Tl2AgNp2Se6 in P-1; r²SCAN+rVV10; Np-projected spin moment magnitude from a calculation with spin-orbit coupling 2.84 Bohr magnetons; total spin moment M_spin with spin–orbit coupling (SOC) 0.00 μB per formula unit
Ta3Nb2B6 in Amm2; DFT-r2SCAN; modulus of rigidity (G) 224 GPa; Young's modulus (Y) 538 GPa
KGdPdO3 in C2/m; DFT-r2SCAN; hole effective mass along the b axis 0.84 m0; effective hole mass along the crystallographic c axis 40 m0
Ni25P25Ta20W30 amorphous alloy; DFT-r2SCAN (remark: a learned potential made the glass; this method failed its lab check); total thermal conductivity λ at T = 100 K 1.64 W/(m K); total thermal conductivity λ at T = 150 K 2.31 W/(m K); total thermal conductivity λ at T = 200 K 2.95 W/(m K); total thermal conductivity λ at T = 250 K 3.58 W/(m K); total thermal conductivity λ at T = 400 K 5.46 W/(m K); total thermal conductivity λ at T = 500 K 6.74 W/(m K)
YPdZnSi2 in I-4m2; DFT-r2SCAN; Y 4d orbital occupancy per atom 2.3; yttrium 4d band centre (filled states only, Fermi level at zero) -2.93 eV; Pd 4d orbital occupancy per atom 9.3; palladium 4d band centre (filled states only, Fermi level at zero) -4.15 eV; Zn 3d orbital occupancy per atom 9.9; zinc 3d band centre (filled states only, Fermi level at zero) -8.11 eV
CaGeO3 perovskite in Pnma, Cl dopant on an O site (Cl_O), site 4c at 0.49 0.25 0.57, in the growth that favours it most; r²SCAN with HSE06 band edges (remark: further charges may be stable); formation energy at the VBM for charge state 0 4.50 eV
CuAlGeS4 in I-4, Sb on Ge's site, in the growth that favours it most; r²SCAN with HSE06 band edges; formation energy at the VBM for charge state +1 -0.06 eV; formation energy at the VBM for charge state 0 1.31 eV; formation energy at the VBM for charge state -1 3.04 eV
Sr4Pd2Al3 in C2/m; DFT-r2SCAN; unscreened Drude plasma frequency ħω_p 3.16 eV; minimum unscreened ħω_p over polarizations 2.34 eV; energy of the lowest-lying plasmon 8.88 eV; LSPR quality factor −ε′/ε″ (λ = 633 nm) 0.83; αs (opaque sample) 38 %; visible light transmittance of a 10 nm film 45 %
PdTl2F6 in P-3m1; DFT-PBEsol; bulk modulus B 28 GPa
SrLaMg4Pt2 in Amm2; DFT-r2SCAN; electric field gradient Vzz at Sr 5.38 ×10²¹ V/m²; EFG asymmetry parameter η at the Sr site 0.94; unsigned quadrupole coupling constant (QCC) of Sr 39.6 MHz; highest ν_NQR(Sr) 6.11 MHz; electric field gradient Vzz at La 8.62 ×10²¹ V/m²; EFG asymmetry parameter η at the La site 0.36
ordered Ga0.5Al0.5P in I-42d; DFT-r2SCAN (remark: signs depend on the cell's orientation); electronic contribution to the Pockels coefficient r41 -1.60 pm/V; electronic contribution to the Pockels coefficient r63 -1.60 pm/V
RbLiReBr6 in P-31c; r²SCAN+rVV10; average volume per atom 33.0 Å^3/atom